Simulation summary

vdW-DF2 predicts that La2SeSF2 in Imm2 has a unit cell volume of 265.9 Å³, a number of atoms in the cell of 12 and a volume per atom of 22.16 Å³.

MS-B86bl gives HfTaNbC3 in P-3m1 a volume of the unit cell of 138.2 Å³ and a number of formula units Z of 2.